Formula; Space group; Theory; Result; expt.
indium oxide iodide; Pmmn; HSE06+D3; "calculated direct band gap 2.50 eV; crystal density 6.13 g/cm^3; decomposition energy ΔE_d (compound minus competing phases) 34 meV atom⁻¹"; -
MgMnBr6; R-3; HSE; calculated direct band gap 0.97 eV; -
Be4MnN4F; I-4; HSE; calculated direct band gap 2.97 eV; -
NaAgO; P42/ncm; HSE; calculated direct band gap 2.03 eV; -
CsFeF3; Imm2; GGA-PBE; calculated direct band gap 0.32 eV; -
CaCl2; R-3m; HSE; calculated direct band gap 6.90 eV; CaCl2 (Pnnm): band gap = 10.5 eV (single crystal, XPS and quantum yield)
NaPb2SbS4; C2; HSE; calculated direct band gap 0.73 eV; -
Li4HgS3; P4/mmm; HSE; calculated direct band gap 3.56 eV; -